We ran r²SCAN+U on the magnesium nickel oxide Mg$_{2}$NiO$_{3}$ (C2/m) (T = 300 K) and found that its lattice thermal conductivity within one 100 nm grain (a) is 14 W/(m K), its lattice thermal conductivity within one 100 nm grain (b) is 12 W/(m K) and its lattice thermal conductivity within one 100 nm grain (c) is 12 W/(m K). We ran DFT (r2SCAN) on Ca$_{2}$La$_{3}$Sb$_{3}$O$_{14}$ (R$\bar{3}$m) (T = 300 K) and found that its lattice thermal conductivity within one 100 nm grain (a) is 2.5 W/(m K), its lattice thermal conductivity within one 100 nm grain (b) is 2.5 W/(m K) and its lattice thermal conductivity within one 100 nm grain (c) is 2.2 W/(m K). When the rubidium lead oxide Rb$_{2}$PbO$_{3}$ (Cmc2$_{1}$) (T = 300 K) is calculated with DFT (r2SCAN), the lattice thermal conductivity within one 100 nm grain (a) is 0.76 W/(m K), the lattice thermal conductivity within one 100 nm grain (b) is 0.76 W/(m K) and the lattice thermal conductivity within one 100 nm grain (c) is 1.5 W/(m K). We ran r²SCAN+rVV10 on Ba$_{2}$SnSe$_{2}$S$_{2}$ (P2$_{1}$/m) (T = 300 K) and found that its lattice thermal conductivity within one 100 nm grain (a) is 0.53 W/(m K), its lattice thermal conductivity within one 100 nm grain (b) is 0.57 W/(m K) and its lattice thermal conductivity within one 100 nm grain (c) is 0.64 W/(m K).